DFT results

crystal	space group	method	result
tetragonal RhVGe	P4/nmm	r²SCAN	energy above the hull (EAH) 36 meV atom⁻¹; cohesive energy E$_c$ 5.15 eV atom⁻¹; N(E$_F$) 0.30 per eV per atom; unrenormalised electronic heat capacity coefficient 2.10 mJ/(mol K²); crystallographic density D$_x$ 8.85 g cm⁻³
Sr3Fe2HfO9	P-3m1	r²SCAN+U	energy above the hull (EAH) 29 meV atom⁻¹; N(E$_F$) 0.06 per eV per atom; unrenormalised electronic heat capacity coefficient 2.0 mJ/(mol K²); crystallographic density D$_x$ 6.32 g cm⁻³; heat of formation with spin-orbit effects included -2.709 eV atom⁻¹
Sc5Pt6Sn	Immm	r²SCAN	energy above the hull (EAH) 45 meV atom⁻¹; cohesive energy E$_c$ 5.99 eV atom⁻¹; N(E$_F$) 0.47 per eV per atom; unrenormalised electronic heat capacity coefficient 13.4 mJ/(mol K²); crystallographic density D$_x$ 11.78 g cm⁻³; heat of formation with spin-orbit effects included -1.161 eV atom⁻¹
orthorhombic AuPt$_5$Mg$_2$	Pbam	r²SCAN	energy above the hull (EAH) 21 meV atom⁻¹; cohesive energy E$_c$ 4.99 eV atom⁻¹; N(E$_F$) 0.79 per eV per atom; unrenormalised electronic heat capacity coefficient 14.80 mJ/(mol K²); crystallographic density D$_x$ 16.38 g cm⁻³; heat of formation with spin-orbit effects included -0.560 eV atom⁻¹
rhombohedral Cu$_2$IrNiSc$_4$	R$\bar{3}$m	r²SCAN	energy above the hull (EAH) 6 meV atom⁻¹; cohesive energy E$_c$ 5.01 eV atom⁻¹; N(E$_F$) 0.57 per eV per atom; unrenormalised electronic heat capacity coefficient 10.72 mJ/(mol K²); crystallographic density D$_x$ 7.01 g cm⁻³; heat of formation with spin-orbit effects included -0.549 eV atom⁻¹
rhombohedral PdIr$_2$Ni	R$\bar{3}$m	r²SCAN	energy above the hull (EAH) 80 meV atom⁻¹; cohesive energy E$_c$ 5.69 eV atom⁻¹; N(E$_F$) 1.06 per eV per atom; unrenormalised electronic heat capacity coefficient 10.04 mJ/(mol K²); crystallographic density D$_x$ 16.81 g cm⁻³; heat of formation with spin-orbit effects included 0.048 eV atom⁻¹
monoclinic AgPd$_2$S	P2$_1$/c	r²SCAN	energy above the hull (EAH) 82 meV atom⁻¹; cohesive energy E$_c$ 3.70 eV atom⁻¹; N(E$_F$) 0.52 per eV per atom; unrenormalised electronic heat capacity coefficient 4.88 mJ/(mol K²); crystallographic density D$_x$ 8.91 g cm⁻³
La4BiAs2Te	P2/m	r²SCAN+rVV10	energy above the hull (EAH) 9 meV atom⁻¹; cohesive energy E$_c$ 5.25 eV atom⁻¹; N(E$_F$) 0.30 per eV per atom; unrenormalised electronic heat capacity coefficient 5.68 mJ/(mol K²); crystallographic density D$_x$ 6.74 g cm⁻³; heat of formation with spin-orbit effects included -1.737 eV atom⁻¹
orthorhombic InYb$_2$LiGe$_2$	Pnma	r²SCAN	energy above the hull (EAH) 0.0 meV atom⁻¹; cohesive energy E$_c$ 3.33 eV atom⁻¹; N(E$_F$) 0.16 per eV per atom; unrenormalised electronic heat capacity coefficient 2.34 mJ/(mol K²); crystallographic density D$_x$ 7.87 g cm⁻³; heat of formation with spin-orbit effects included -0.693 eV atom⁻¹
Ca5Bi	Cmmm	r²SCAN	energy above the hull (EAH) 114 meV atom⁻¹; cohesive energy E$_c$ 2.47 eV atom⁻¹; N(E$_F$) 0.64 per eV per atom; unrenormalised electronic heat capacity coefficient 9.00 mJ/(mol K²); crystallographic density D$_x$ 3.14 g cm⁻³; heat of formation with spin-orbit effects included -0.336 eV atom⁻¹
Ni2SiP	P21/c	r²SCAN	energy above the hull (EAH) 47 meV atom⁻¹; cohesive energy E$_c$ 4.77 eV atom⁻¹; N(E$_F$) 0.41 per eV per atom; unrenormalised electronic heat capacity coefficient 3.84 mJ/(mol K²); crystallographic density D$_x$ 6.06 g cm⁻³
La2Co3CuGe4	P-4m2	r²SCAN	energy above the hull (EAH) 11 meV atom⁻¹; cohesive energy E$_c$ 4.69 eV atom⁻¹; N(E$_F$) 0.49 per eV per atom; unrenormalised electronic heat capacity coefficient 11.5 mJ/(mol K²); crystallographic density D$_x$ 7.63 g cm⁻³
orthorhombic AgSrGe	Imm2	r²SCAN	energy above the hull (EAH) 4 meV atom⁻¹; cohesive energy E$_c$ 3.35 eV atom⁻¹; N(E$_F$) 0.30 per eV per atom; unrenormalised electronic heat capacity coefficient 2.10 mJ/(mol K²); crystallographic density D$_x$ 6.21 g cm⁻³
tetragonal Ir$_5$W$_4$Nb	P4/mmm	r²SCAN	energy above the hull (EAH) 43 meV atom⁻¹; cohesive energy E$_c$ 7.74 eV atom⁻¹; N(E$_F$) 0.48 per eV per atom; unrenormalised electronic heat capacity coefficient 11.4 mJ/(mol K²); crystallographic density D$_x$ 19.72 g cm⁻³; heat of formation with spin-orbit effects included -0.344 eV atom⁻¹
orthorhombic Ni$_3$Co	Pmmn	r²SCAN	energy above the hull (EAH) 32 meV atom⁻¹; cohesive energy E$_c$ 4.65 eV atom⁻¹; N(E$_F$) 1.05 per eV per atom; unrenormalised electronic heat capacity coefficient 9.92 mJ/(mol K²); crystallographic density D$_x$ 9.23 g cm⁻³
monoclinic Ga$_6$PdMg	C2/m	r²SCAN	energy above the hull (EAH) 100 meV atom⁻¹; cohesive energy E$_c$ 2.99 eV atom⁻¹; N(E$_F$) 0.30 per eV per atom; unrenormalised electronic heat capacity coefficient 5.76 mJ/(mol K²); crystallographic density D$_x$ 6.40 g cm⁻³
Nb3VSe6	P6322	r²SCAN	energy above the hull (EAH) 0.0 meV atom⁻¹; cohesive energy E$_c$ 5.02 eV atom⁻¹; N(E$_F$) 0.07 per eV per atom; unrenormalised electronic heat capacity coefficient 1.7 mJ/(mol K²); crystallographic density D$_x$ 6.56 g cm⁻³
tetragonal Y$_4$La$_2$Ge$_3$O$_2$	I4/mmm	r²SCAN	energy above the hull (EAH) 34 meV atom⁻¹; cohesive energy E$_c$ 5.58 eV atom⁻¹; N(E$_F$) 0.44 per eV per atom; unrenormalised electronic heat capacity coefficient 11.3 mJ/(mol K²); crystallographic density D$_x$ 5.72 g cm⁻³
hexagonal PtTc$_3$	P6$_3$/mmc	r²SCAN	energy above the hull (EAH) 0.0 meV atom⁻¹; cohesive energy E$_c$ 6.42 eV atom⁻¹; N(E$_F$) 0.34 per eV per atom; unrenormalised electronic heat capacity coefficient 3.24 mJ/(mol K²); crystallographic density D$_x$ 14.13 g cm⁻³; heat of formation with spin-orbit effects included -0.305 eV atom⁻¹
tetragonal Pt$_9$Cr$_2$Mg	P4/mmm	r²SCAN	energy above the hull (EAH) 0.0 meV atom⁻¹; cohesive energy E$_c$ 5.42 eV atom⁻¹; N(E$_F$) 0.96 per eV per atom; unrenormalised electronic heat capacity coefficient 27.1 mJ/(mol K²); crystallographic density D$_x$ 17.47 g cm⁻³; heat of formation with spin-orbit effects included -0.419 eV atom⁻¹
Li2CePaTe4	P2/m	r²SCAN+rVV10	energy above the hull (EAH) 44 meV atom⁻¹; cohesive energy E$_c$ 4.31 eV atom⁻¹; N(E$_F$) 0.37 per eV per atom; unrenormalised electronic heat capacity coefficient 6.96 mJ/(mol K²); crystallographic density D$_x$ 6.22 g cm⁻³
rhombohedral Sn$_2$EuBr$_6$	R$\bar{3}$m	r²SCAN+rVV10	energy above the hull (EAH) 58 meV atom⁻¹; cohesive energy E$_c$ 3.30 eV atom⁻¹; N(E$_F$) 0.19 per eV per atom; unrenormalised electronic heat capacity coefficient 4.05 mJ/(mol K²); crystallographic density D$_x$ 4.68 g cm⁻³; heat of formation with spin-orbit effects included -1.263 eV atom⁻¹
cubic Ga$_3$MnLa	Pm$\bar{3}$m	r²SCAN	energy above the hull (EAH) 126 meV atom⁻¹; cohesive energy E$_c$ 3.60 eV atom⁻¹; N(E$_F$) 0.27 per eV per atom; unrenormalised electronic heat capacity coefficient 3.20 mJ/(mol K²); crystallographic density D$_x$ 6.56 g cm⁻³
orthorhombic In$_3$Cu$_2$NiZr$_2$Sc	Amm2	r²SCAN	energy above the hull (EAH) 20 meV atom⁻¹; cohesive energy E$_c$ 4.30 eV atom⁻¹; N(E$_F$) 0.47 per eV per atom; unrenormalised electronic heat capacity coefficient 10.08 mJ/(mol K²); crystallographic density D$_x$ 7.72 g cm⁻³